Simulation summary

TaBe2C2 (P-3m1)
functional: r2SCAN meta-GGA
unit cell volume (5 atoms): 42.75 Å³
volume per atom: 8.550 Å³